Computed values

EAM (force field) run on Pd7Al (space group I4/mmm) finished: elastic constant C44 = 63.71 GPa, Poisson's ratio (Hill average) = 0.378
MACE-MPA-0 (machine-learned potential) run on ZrCrGe (space group I4/mmm) (remark: not the ground state) finished: elastic constant C44 = 68.01 GPa, Poisson's ratio (Hill average) = 0.265
PET-OMat-S (machine-learned potential) run on Co2Pt2Cu3 (space group R3m) finished: elastic constant C44 = 56.54 GPa, Poisson's ratio (Hill average) = 0.320
MACE-MPA-0 (machine-learned potential) run on Mg6Ni2Ag (space group P-3m1), constrained to the Mg6Ir2Ag lattice finished: elastic constant C44 = 15.83 GPa, Poisson's ratio (Hill average) = 0.355, longitudinal speed of sound in a polycrystal = 4.768 km/s, transverse speed of sound in a polycrystal = 2.262 km/s, elastic Debye temperature = 292.6 K
PET-OMAD-S (machine-learned potential) run on Sc4Pd4Cu4Ga2AlIn (space group I-42m) finished: elastic constant C44 = 54.03 GPa, Poisson's ratio (Hill average) = 0.360, longitudinal speed of sound in a polycrystal = 4.642 km/s, transverse speed of sound in a polycrystal = 2.169 km/s, elastic Debye temperature = 292.0 K
PET-OMat-S (machine-learned potential) run on GaAl2BSb4 (space group R3m) finished: elastic constant C44 = 27.51 GPa, Poisson's ratio (Hill average) = 0.263, Vickers hardness (empirical estimate) = 4.546 GPa, longitudinal speed of sound in a polycrystal = 4.444 km/s, transverse speed of sound in a polycrystal = 2.519 km/s, elastic Debye temperature = 277.3 K
PET-OMat-S (machine-learned potential) run on MgAl2GeN4 (space group I-42m) finished: elastic constant C44 = 152.1 GPa, Poisson's ratio (Hill average) = 0.250, longitudinal speed of sound in a polycrystal = 8.965 km/s, transverse speed of sound in a polycrystal = 5.174 km/s, elastic Debye temperature = 761.6 K
PET-MAD-S 1.6 (machine-learned potential) run on Sc2AuIn (space group P4/mmm) finished: elastic constant C44 = 45.53 GPa, Poisson's ratio (Hill average) = 0.318, longitudinal speed of sound in a polycrystal = 3.837 km/s, transverse speed of sound in a polycrystal = 1.981 km/s, elastic Debye temperature = 239.6 K
PET-OMat-S (machine-learned potential) run on V2PdC (space group R3m) finished: elastic constant C44 = 52.01 GPa, Poisson's ratio (Hill average) = 0.312, longitudinal speed of sound in a polycrystal = 6.250 km/s, transverse speed of sound in a polycrystal = 3.267 km/s, elastic Debye temperature = 475.7 K
PET-OMAD-S (machine-learned potential) run on V3Mo2Rh (space group P4/mmm) finished: elastic constant C44 = 51.74 GPa, Poisson's ratio (Hill average) = 0.367, longitudinal speed of sound in a polycrystal = 5.848 km/s, transverse speed of sound in a polycrystal = 2.682 km/s, elastic Debye temperature = 375.3 K
PET-OMat-S+D3(BJ) (machine-learned potential) run on CaMgBiI (space group R-3m) finished: elastic constant C44 = 10.61 GPa, Poisson's ratio (Hill average) = 0.263
MACE-MPA-0 (machine-learned potential) run on BaCuGe3 (space group I4mm) finished: elastic constant C44 = 27.34 GPa, Poisson's ratio (Hill average) = 0.314, longitudinal speed of sound in a polycrystal = 3.717 km/s, transverse speed of sound in a polycrystal = 1.935 km/s, elastic Debye temperature = 229.9 K